Calculated properties

Within PET-MAD-S 1.6 (machine-learned potential), layered LiTiO2 is found to have a volume of the conventional unit cell (hexagonal axes) of 107.6 Å³ and a number of atoms in the cell of 12.
CaZnOS [No. 186] was studied in SCAN+rVV10, where its volume of the conventional unit cell equals 136.7 Å³ and its number of atoms in the cell equals 8.
Within r2SCAN+SOC, hafnium niobium phosphide (HfNb3P2) [No. 107] is found to have a volume of the conventional unit cell (12 atoms) of 197.3 Å³ and a volume per atom of 16.44 Å³.
Within PBE, rubidium iron chloride (RbFe2Cl7) [No. 4] is found to have a volume of the conventional unit cell of 739.0 Å³ and a number of atoms in the cell of 20.
Within PET-MAD-S 1.6 (machine-learned potential), CdMg4S2Se3 [No. 44] is found to have a volume of the conventional unit cell (20 atoms) of 505.5 Å³.
Within PET-OMAD-S (machine-learned potential), Ga3Al3NSb5 [Pmm2] is found to have a volume of the conventional unit cell (Z = 1) of 301.7 Å³.
Within PET-OMat-S (machine-learned potential), intermetallic NbW2Al [No. 139] is found to have a volume of the conventional unit cell (Z = 2) of 130.6 Å³.
Within MACE-MPA-0 (machine-learned potential), cesium cadmium lead oxide (Cs2CdPbO4) [No. 10] is found to have a volume of the conventional unit cell of 149.8 Å³ and a number of atoms in the cell of 8.
Within r2SCAN+rVV10, Cs2NiH5 [P4/mmm] is found to have a volume of the conventional unit cell (Z = 1) of 149.4 Å³.
lanthanum lutetium oxide (LaLuO3) [No. 156] was studied in rSCAN, where its volume of the conventional unit cell equals 71.80 Å³, its number of formula units Z equals 1 and its volume per atom equals 14.36 Å³.
Within r2SCAN, barium ruthenium oxide (Ba2RuO5) [No. 123] is found to have a volume of the conventional unit cell of 133.1 Å³, a number of atoms in the cell of 8 and a volume per atom of 16.64 Å³.
intermetallic Sc4Al3 [No. 191] was studied in PBEsol, where its volume of the conventional unit cell equals 138.2 Å³ and its number of atoms in the cell equals 7.
KNaLi4Ag2I8 [No. 8] was studied in HISS, where its volume of the conventional unit cell (32 atoms) equals 1204 Å³ and its volume per atom equals 37.61 Å³.
Within PET-OMat-S (machine-learned potential), Ag4BC [No. 123] is found to have a volume of the conventional unit cell of 89.56 Å³, a number of atoms in the cell of 6 and a volume per atom of 14.93 Å³.
Within r2SCAN, KLu(CO3)2 [No. 15] is found to have a volume of the conventional unit cell (40 atoms) of 503.6 Å³ and a volume per atom of 12.59 Å³.
BaTeCl6 [No. 5] was studied in r2SCAN, where its volume of the conventional unit cell (16 atoms) equals 493.5 Å³.